First-principles data

BeSiP2 (Pna21, #33)
functional: r2SCAN+rVV10
unit-cell volume (Z = 4): 266.1 Å³

DyPr2Ni3Ge6 (R-3m)
functional: DFT-PBE
unit-cell volume (hexagonal axes): 649.1 Å³
number of formula units Z: 3

NaLi3S4 (C222)
functional: DFT-PBEsol
cell volume V: 355.4 Å³
number of formula units Z: 2

Rh5As2 (P63/mmc)
functional: r2SCAN+rVV10
cell volume (Z = 2): 211.4 Å³

ZrPd12Au6 (R-3, #148)
functional: DFT-r2SCAN
unit cell volume (hexagonal axes, Z = 3): 909.1 Å³

SrYO2 (Pca21, #29)
functional: DFT-r2SCAN
conventional cell volume: 673.9 Å³
number of formula units Z: 8

alpha-quartz germanium dioxide
functional: rigid-ion Morse (force field)
unit-cell volume (Z = 3): 149.5 Å³

wurtz-stannite Ag2CdGeS4
functional: DFT-r2SCAN
cell volume V (16 atoms): 367.8 Å³

Cr2FeRuN (P4/mmm)
functional: DFT-PBEsol
remark: doubtful
unit cell volume (5 atoms): 52.00 Å³

Sc4Pd2Al (R-3m, #166)
functional: PET-OMat-S (machine-learned potential)
conventional cell volume (hexagonal axes, 21 atoms): 427.6 Å³
volume per atom: 20.36 Å³

Na2MnCl4 (Pbam)
functional: r2SCAN+U
unit cell volume: 316.5 Å³
number of formula units Z: 2

Ta3Si5 (Pmmm, #47)
functional: PET-OMAD-S (machine-learned potential)
unit cell volume (Z = 1): 120.5 Å³

Mg3Mo2WRh6 (Cmmm, #65)
functional: SevenNet-l3i5 (machine-learned potential)
volume of the conventional unit cell (24 atoms): 368.2 Å³

InGaAl4P2As4 (C2/m, #12)
functional: GFN1-xTB (tight binding)
cell volume (24 atoms): 413.9 Å³
volume per atom: 17.24 Å³

Mg8Al (I4/mmm, #139)
functional: DFT (LDA)
unit cell volume: 377.2 Å³
number of atoms in the cell: 18
volume per atom: 20.96 Å³

WSiO4 (I-4m2, #119)
functional: MACE-MPA-0 (machine-learned potential)
volume of the unit cell (Z = 2): 138.9 Å³

LiCu5V2O8 (P-42m, #111)
functional: r2SCAN+U+rVV10
volume of the unit cell (Z = 1): 182.2 Å³

RbTiCdAs2 (Ibca)
functional: DFT-r2SCAN
unit cell volume (120 atoms): 3292 Å³

antiperovskite Ca3SnO (Pm-3m, #221)
functional: DFT-r2SCAN
volume of the unit cell (5 atoms): 111.8 Å³

K2Na4Sr12O15 (P-3m1, #164)
functional: r2SCAN+rVV10
cell volume V: 556.4 Å³
number of formula units Z: 1
volume per atom: 16.86 Å³

monoclinic hafnium oxide
functional: B3LYP
unit-cell volume (Z = 4): 142.3 Å³

Ta4MoSSe9 (R3m, #160)
functional: r2SCAN+rVV10
unit cell volume (hexagonal axes): 971.4 Å³
number of atoms in the cell: 45

Th2HfNbSb2 (Immm)
functional: DFT-r2SCAN
volume of the unit cell (12 atoms): 312.5 Å³

double perovskite Ca2NiWO6
functional: r2SCAN+U
cell volume (20 atoms): 229.8 Å³

Ac2Al2I (P63/mmc, #194)
functional: r2SCAN+rVV10
unit cell volume (Z = 2): 321.6 Å³

Ba2MgMoO6 (Fm-3m, #225)
functional: DFT-PBEsol
volume of the conventional unit cell: 521.4 Å³
number of atoms in the cell: 40

CrNi2 (Cmcm)
functional: DFT-r2SCAN
unit cell volume: 127.0 Å³
number of atoms in the cell: 12

wurtzite boron phosphide
functional: DFT-HSE06
unit cell volume: 46.30 Å³
number of formula units Z: 2

In4Se5S3 (Cm, #8)
functional: HSE06+D3(BJ)
cell volume V: 567.4 Å³
number of formula units Z: 2

Ta2CSb2 (P-3m1, #164)
functional: DFT-r2SCAN
volume of the conventional unit cell (5 atoms): 98.35 Å³

wurtzite cadmium selenide (P63mc, #186)
functional: DFT (LDA)
volume of the conventional unit cell: 108.9 Å³
number of atoms in the cell: 4

SrO (P63/mmc)
functional: DFT (LDA)
volume of the unit cell (4 atoms): 64.32 Å³